Y2Ni2GeSi [P-6m2] | r²SCAN | d_NN(Ni–Ge): 2.31 angstrom | d_NN(Ni–Si): 2.31 angstrom | d_NN(Y–Ni): 3.04 angstrom
VPd11 [No. 65] | r²SCAN | cell volume per atom: 14.7 A^3/atom
Th3Os2Ga2 [No. 71] | r²SCAN | B_0: 117 GPa
ScPd5Zn2 [I4/mmm] | r²SCAN | Sc 3d partial density of states at the Fermi level per eV per Sc atom: 0.53 | Pd 4d partial density of states at the Fermi level per eV per Pd atom: 0.17 | Zn 3d partial density of states at the Fermi level per eV per Zn atom: 0.012
Sr2TiGeO6 [No. 225] | rigid-ion Morse (force field) | lowest zone-centre optic mode frequency (negative when imaginary): 149.2 cm⁻¹
Ba2Mg12In5 [R-3m] | r²SCAN | unscreened Drude plasma frequency ħω_p: 3.43 eV | smallest eigenvalue of the unscreened plasma frequency tensor: 3.10 eV | lowest plasmon frequency: 10.42 eV | plasmonic quality factor −ε_1/ε_2 at 633 nm: 0.86 | solar-weighted absorptance of an optically thick sample: 25 % | visible light transmittance of a 10 nm film: 19 %
Sb45Ge25Te16Se14 glass | r2SCAN+rVV10 (remark: a learned potential made the glass) | isochoric specific heat capacity from harmonic phonons at 500 K: 0.236 kJ/(kg K) | isochoric specific heat capacity from harmonic phonons at 600 K: 0.237 kJ/(kg K)
tellurium(IV) oxide (TeO2) [No. 46] | r²SCAN | B_0: 34 GPa; vs observed: TeO2 (tetragonal, P41212): bulk modulus 43.73 GPa (298 K, adiabatic, Hill average from single-crystal constants, ultrasonic pulse)